{"compound": "Y6AgGa5", "space_group": "Cmmm", "method": "r2SCAN", "interband contribution to ε2 at 0.5 eV": 25, "interband contribution to ε2 at 0.75 eV": 15, "interband contribution to ε2 at 1 eV": 19, "interband contribution to ε2 at 1.25 eV": 33, "interband contribution to ε2 at 1.5 eV": 37, "interband contribution to ε2 at 2 eV": 25}
{"compound": "ZnZr3", "space_group": "Pmmm", "method": "PET-OMat-S (machine-learned potential)", "B0 [GPa]": 85}
{"compound": "Ga2RuHf6", "space_group": "P-62m", "method": "r2SCAN", "resistivity × MFP, worst axis [×10⁻¹⁶ Ω m²]": 19.9}
{"compound": "PdSeS", "space_group": "P212121", "method": "r²SCAN+rVV10", "elastic shear modulus [GPa]": 24.2, "Young's modulus E [GPa]": 62.5, "lateral contraction ratio ν": 0.29, "theoretical density [g cm⁻³]": 5.86, "modulus of hydrostatic compression [GPa]": 33.9, "universal elastic anisotropy (AU)": 11}
{"compound": "IrSrP", "space_group": "P213", "method": "r2SCAN", "elastic shear modulus [GPa]": 35, "Young's modulus E [GPa]": 96}
{"compound": "La4As3Se", "space_group": "P2/c", "method": "r²SCAN+rVV10", "EFG tensor eigenvalue Vzz for Se [×10²¹ V/m²]": 0.60, "quadrupole asymmetry parameter for selenium": 0.51}
{"compound": "La6PAs5", "space_group": "C2/m", "method": "PBEsol", "electronic density of states near the Fermi level (within about 0.4 eV) [states/eV per atom]": 0.180}
{"compound": "OsUCsO6", "space_group": "Imma", "method": "r²SCAN shifted to the HSE06 gap", "long-wavelength index of refraction": 2.59, "electronic dielectric constant": 6.71, "real refractive index (589 nm)": 3.99, "Δn(λ → ∞)": 0.745, "589 nm birefringence": 3.148, "direct optical absorption onset E_onset at 1 μm⁻¹ [eV]": 1.93}
{"compound": "Ga2SSeTe", "space_group": "Cc", "system": "Br substituting for Se, 1 in 6", "method": "PBEsol", "calculated maximum gap around the Fermi energy [eV]": 0.946, "calculated HOMO-LUMO energy gap ΔEHL [eV]": 0.000}
{"compound": "VTi2O6", "space_group": "Cc", "method": "r²SCAN+U", "largest local moment [Bohr magnetons]": 0.79, "saturation magnetization [T]": 0.13}
{"compound": "NpFr3F6", "space_group": "C2/m", "method": "r²SCAN+U", "total magnetic moment per atom [Bohr magnetons per atom]": 0.4}
{"compound": "monolayer MoS2 on VTe2", "method": "r²SCAN+rVV10", "unrelaxed work of separation W_sep [J/m²]": 0.285, "vertical distance between the monolayer and the surface [Å]": 3.578, "contact work function [eV]": 4.839, "vacuum level change (sheet-covered minus bare surface) [eV]": 0.114}